We ran DFT-HSE06 on triclinic In$_{3}$BiTa$_{4}$O$_{16}$ (P1) (remark: doubtful: the cell and its end members may not have kept one structure) and found that its ΔH$_{mix}$ relative to BiTaO$_{4}$ (P$\bar{1}$) and InTaO$_{4}$ (P$\bar{1}$) is 18.14 meV per atom.